{"formula": "CdBr2", "sg": "C2/m, No. 12", "xc": "HSE06+D3", "cell volume V [Å³]": 359.9, "number of atoms in the cell": 12, "volume per atom [Å³]": 29.99}
{"formula": "Nb2W", "sg": "P-3m1, No. 164", "xc": "TM", "unit cell volume [Å³]": 50.98, "number of formula units Z": 1}
{"formula": "Ti3Mo5", "sg": "Im-3m", "xc": "TM", "unit cell volume (16 atoms) [Å³]": 249.0, "volume per atom [Å³]": 15.56}
{"formula": "HfZrSe4", "sg": "Pmmn", "xc": "GGA-PBE", "unit-cell volume [Å³]": 288.8, "number of formula units Z": 2}
{"formula": "SnGe3Se4", "sg": "C2/m, No. 12", "xc": "PET-OMat-S (machine-learned potential)", "volume of the unit cell [Å³]": 385.8, "number of formula units Z": 2}
{"formula": "Li8TeO6", "sg": "R-3", "xc": "r²SCAN", "cell volume (hexagonal axes, 45 atoms) [Å³]": 416.7}
{"formula": "Sc2MoB6", "sg": "P6/mmm, No. 191", "xc": "TM", "volume of the conventional unit cell (Z = 1) [Å³]": 83.12}
{"formula": "ScAl6GaN8", "sg": "P3m1, No. 156", "xc": "HSE", "cell volume V [Å³]": 175.5, "number of formula units Z": 1, "volume per atom [Å³]": 10.97}
{"formula": "orthorhombic KCN", "sg": "Pmmn, No. 59", "xc": "PET-OMat-S+D3(BJ) (machine-learned potential)", "unit cell volume (6 atoms) [Å³]": 135.2}
{"formula": "LiAgAl2Se3Te", "sg": "P1", "xc": "GGA-PBEsol", "cell volume V (Z = 1) [Å³]": 198.7}
{"formula": "SnCN2", "sg": "Cm, No. 8", "xc": "r2SCAN+rVV10", "conventional cell volume (8 atoms) [Å³]": 146.5}
{"formula": "Rb2CuAgZn2S4", "sg": "C2/m, No. 12", "xc": "PET-MAD-S 1.6 (machine-learned potential)", "unit-cell volume (Z = 2) [Å³]": 484.9}
{"formula": "Pb3Ge2Sn", "sg": "I-4m2, No. 119", "xc": "r²SCAN", "unit cell volume (Z = 2) [Å³]": 407.7}
{"formula": "LiTaO3", "sg": "Pm-3m, No. 221", "xc": "PW91", "cell volume V (5 atoms) [Å³]": 61.53}
{"formula": "Co5Ga4Al", "sg": "P4/mmm, No. 123", "xc": "GGA-PBEsol", "unit cell volume [Å³]": 114.1, "number of formula units Z": 1}
{"formula": "Hf2TiGeO8", "sg": "Cmmm, No. 65", "xc": "r²SCAN", "unit-cell volume (24 atoms) [Å³]": 267.7, "volume per atom [Å³]": 11.16}